Simulation summary

At the r2SCAN+rVV10 level, NaCl-type CaS (uniaxially strained by +1% along [001]) (remark: doubtful) shows a mean electron mass of 0.42 electron masses.
At the optB88-vdW level, HgZn2SSe2 [I-4m2] shows a mean electron mass of 0.06 electron masses.